Sr3VN3 (Cmcm) was studied in HSE06, where its computed band gap equals 1.82 eV.
CaNi$_{2}$Ge (P6$_{3}$/mmc) was studied in r²SCAN, where its mean Bader basin volume (Ca) equals 14.5 Å³, its mean Bader basin volume (Ni) equals 17.0 Å³ and its mean Bader basin volume (Ge) equals 21.2 Å³.